Compound  Space group  Method  Ga–neighbour distance averaged over the 4 closest atoms [Å]
Al4GaSb3Se3  Pmm2  r2SCAN  2.629